DFT results

HSEsol predicts that Ir$_{6}$WMn in P$\bar{6}$m2, no. 187 (remark: not the ground state) has a net magnetic moment of 0.4 μB/atom.

r2SCAN + spin-orbit coupling predicts that holes in Na2Pd(SeO4)2 in P-1 (remark: The holes are so heavy that they may hop rather than move in bands, which the calculation assumes) has a Seebeck coefficient at 600 K (doping 1e+18 per cm³) of 808 μV/K, a Seebeck coefficient at 600 K (doping 1e+19 per cm³) of 609 μV/K, a Seebeck coefficient at 600 K (doping 1e+20 per cm³) of 410 μV/K and a Seebeck coefficient at 600 K (doping 1e+21 per cm³) of 206 μV/K.

r2SCAN+rVV10 predicts that Ba12Pt5P in C2/m has a states at Fermi level with spin-orbit coupling of 0.65 per eV per atom.

r2SCAN + spin-orbit coupling predicts that n-type carriers in Ba$_{6}$Te$_{2}$Se$_{3}$S in C2/m, no. 12 has a highest power factor over relaxation time (600 K) of 28 ×10¹⁰ W/(m K² s) and a highest power factor over relaxation time (900 K) of 49 ×10¹⁰ W/(m K² s).

r2SCAN+U gives Ni$_{3}$TlK$_{2}$F$_{12}$ in R$\bar{3}$m, no. 166 a magnetisation of 0.22 T and a spin polarisation at Fermi level of 100 %.

GW (G0W0@r2SCAN) predicts that yavapaiite-type BaZrP$_{2}$O$_{8}$ has a calculated least direct gap of 7.60 eV, a quasiparticle weight at valence top of 0.79, a quasiparticle weight at conduction bottom of 0.82, a calculated band gap with spin-orbit coupling of 7.55 eV and a calculated least direct gap with spin-orbit coupling of 7.59 eV.

DFT-r2SCAN predicts that YSc2As in Cmcm has a shear modulus of 46.0 GPa, a Young's modulus of 114 GPa, a Poisson ratio of 0.24, a density of 4.50 g/cm³, a hydrostatic bulk modulus of 72.0 GPa and a universal anisotropy index of 0.22.

r2SCAN+U predicts that UNiSr$_{2}$O$_{6}$ in P2$_{1}$/c, no. 14 (remark: without LO-TO splitting) has a highest zone-center phonon frequency of 739 cm-1.

DFT-r2SCAN predicts that the Sn/SiGe(110) interface has an interface energy of 0.559 J/m².

HSE06 + spin-orbit coupling gives holes in C6H3KN2O4 in Cc (remark: The holes are so heavy that they may hop rather than move in bands, which the calculation assumes) a Seebeck coefficient at 600 K (doping 1e+18 per cm³) of 784 μV/K, a Seebeck coefficient at 600 K (doping 1e+19 per cm³) of 585 μV/K, a Seebeck coefficient at 600 K (doping 1e+20 per cm³) of 387 μV/K and a Seebeck coefficient at 600 K (doping 1e+21 per cm³) of 185 μV/K.

DFT-HSE06 predicts that the (010) face of CoHf$_{2}$Si$_{2}$ in C2/m, no. 12 (5.8 Å slab) has a calculated band gap of 0.0 eV.

DFT-r2SCAN gives PtCuO$_{2}$ in Pmna, no. 53 a shear modulus of 48.7 GPa, a Young's modulus of 134 GPa, a Poisson ratio of 0.38, a density of 10.2 g/cm³, a hydrostatic bulk modulus of 175 GPa and a universal anisotropy index of 1.3.

DFT-r2SCAN predicts that GaCrIr$_{2}$ in P4/mmm, no. 123 has a mean Bader basin volume (Ir) of 17.8 Å³, a mean Bader basin volume (Cr) of 9.3 Å³ and a mean Bader basin volume (Ga) of 9.8 Å³.

r2SCAN+rVV10 predicts that C$_{2}$H$_{5}$N$_{4}$O$_{3}$PZn in P2$_{1}$/c, no. 14 has a mean electron effective mass of 9.70 m_e.

r2SCAN+rVV10 predicts that Gd$_{2}$BaTe$_{4}$ in Pnma, no. 62 (at 300 kelvin) has a lattice thermal conductivity (a) of 0.95 W/(m K), a lattice thermal conductivity (b) of 2.3 W/(m K) and a lattice thermal conductivity (c) of 1.2 W/(m K).

the learned potential PET-MAD, at its own relaxed structure and not DFT's gives AlY$_{2}$ in P6$_{3}$/mmc, no. 194 a volume in a learned potential, at its own relaxed structure of 26.02 Å³ per atom, a formation energy in a learned potential, at its own relaxed structures of -0.345 eV per atom and an energy above rivals in a learned potential, at its own relaxed structures of 10 meV per atom.

optB88-vdW predicts that L12 Pt3In in Pm-3m has a lowest optical phonon at the zone centre (negative if imaginary) of 93.01 cm⁻¹.

r2SCAN+rVV10 with HSE06 band edges predicts that the V$_{2}$AlC(0001)/cubic GeTe(111) interface (remark: this method failed a lab check: a barrier's change between two metals on one substrate) has an electron barrier of -0.14 eV and a hole barrier of 0.43 eV.

r2SCAN with HSE06 band edges predicts that Zn on the Ca site (ZnCa) in scheelite-type ZnCaF$_{4}$ (at the defect's most favorable μ limit) (remark: further charges may be stable) has a formation energy with Fermi level in mid gap of 0.67 eV.

r2SCAN+U+rVV10 gives MoO$_{5}$P in P4/n, no. 85 (at 300 kelvin) a frequency below which heat is carried in 100 nm grains (50%) of 98 cm-1 and a frequency below which heat is carried in 100 nm grains (90%) of 343 cm-1.

DD-RSH-CAM gives Si on the Be site (SiBe) in barylite-1O (Be$_{2}$BaSi$_{2}$O$_{7}$) a transition level above valence band (+2/0) of 6.89 eV, a transition level below conduction band (+2/0) of 2.98 eV, a transition level above valence band (0/-2) of 8.26 eV and a transition level below conduction band (0/-2) of 1.60 eV.

DFT-r2SCAN predicts that PtPd$_{8}$Fe$_{2}$ in Immm, no. 71 has a states at the Fermi level of 0.53 per eV per atom.

r2SCAN + spin-orbit coupling predicts that RuFe$_{2}$Ta$_{3}$ in P4/mmm, no. 123 has an orbital moments (spins along c, Fe) of 0.057 μB, an orbital moments (spins along c, Ru) of -0.007 μB and an orbital moments (spins along a, Fe) of 0.052 μB.

DFT-r2SCAN gives the 193Ir Mössbauer spectrum of ScIr6Al5 in Immm a mean isomer shift against Ir metal of -0.37 mm/s.